Q: What does HSE (33% exact exchange) defect energies in mass action give for GaSb doped to 10^19.52 cm⁻³ with zinc and grown at 550 °C with the anion chemical potential a fraction 0.5 of the way from the anion-poor to the anion-rich limit?
A: The common logarithm of the number of holes per cubic centimeter is 19.52, the log10 of the compensating charge density in cm⁻³ is 13.19, the base-10 logarithm of the equilibrium solubility in cm⁻³ is 20.40 and the supersaturation of the dopant is -0.424 eV.

Q: What does VASP (PBEsol with hybrid band edges) give for GaSe, doped with 10^18.6 cm⁻³ Cd, grown at 900 °C with anion share 1 and 10^−2 bar of hydrogen, annealed at 575 °C?
A: The common logarithm of the number of holes per cubic centimeter is 16.83, the E$_A$ − E$_V$ is 0.177 eV, the base-10 logarithm of the equilibrium solubility in cm⁻³ is 17.95 and the supersaturation of the dopant is 0.259 eV.

Q: What does VASP (PBEsol with hybrid band edges) give for SnSe doped to 10^20.15 cm⁻³ with sodium and grown at 330 °C with the anion chemical potential a fraction 1 of the way from the anion-poor to the anion-rich limit?
A: The common logarithm of the number of holes per cubic centimeter is 20.15, the log10 of the compensating charge density in cm⁻³ is 16.71, the base-10 logarithm of the equilibrium solubility in cm⁻³ is 19.54 and the supersaturation of the dopant is 0.188 eV.

Q: What does our DFT code (r2SCAN) give for WSe$_2$ doped to 10^20.51 cm⁻³ with tantalum and grown at 1100 °C with the anion chemical potential a fraction 0.7 of the way from the anion-poor to the anion-rich limit?
A: The common logarithm of the number of holes per cubic centimeter is 20.51, the E$_A$ − E$_V$ is 0.0911 eV, the base-10 logarithm of the equilibrium solubility in cm⁻³ is 21.02 and the supersaturation of the dopant is -0.341 eV.

Task: estimate the VASP (PBEsol) result for 4H-SiC, doped with 10^17.5 cm⁻³ Al, grown at 2200 °C with anion share 1 and 10^−1 bar of hydrogen, annealed at 1200 °C (remark: hydrogen from H2 or its compound with the anion, whichever gives it the lower chemical potential).
Answer: common logarithm of the number of holes per cubic centimeter 17.09, log10 of the compensating charge density in cm⁻³ 14.93 and supersaturation of the dopant -2.08 eV

Q: What does VASP (PBEsol with hybrid band edges) give for WS2, doped with 10^20.34 cm⁻³ Nb, grown at 650 °C with anion share 0.3?
A: The common logarithm of the number of holes per cubic centimeter is 19.58 and the supersaturation of the dopant is 0.237 eV.

Task: estimate the HSE with 33% exact exchange result for CuGaSe$_2$ grown at 650 °C (anion share 1, Cu share 0.75) with Li at a doping level of 10^18.5 cm⁻³.
Answer: common logarithm of the number of holes per cubic centimeter 19.01, E$_A$ − E$_V$ 0.0408 eV, log10 of the compensating charge density in cm⁻³ 16.05 and supersaturation of the dopant -0.602 eV

Task: estimate the VASP (PBEsol) result for GaSb, doped with 10^20.18 cm⁻³ Be, grown at 700 °C with anion share 0.6.
Answer: common logarithm of the number of holes per cubic centimeter 20.18, E$_A$ − E$_V$ 0.0100 eV and supersaturation of the dopant -0.160 eV